First-principles data

triclinic CuSeF (space group P-1), wavelength: 633, thickness: 10 | r2SCAN meta-GGA | lowest principal plasma energy 1.40 eV | intermediate principal plasma energy normalized to the largest 0.90 | power reflection coefficient at 633 nm 32 % | LSPR quality factor −ε′/ε″ (λ = 633 nm) 0.18 | CIELAB L* 56 | a* (CIE 1976 L*a*b*) 8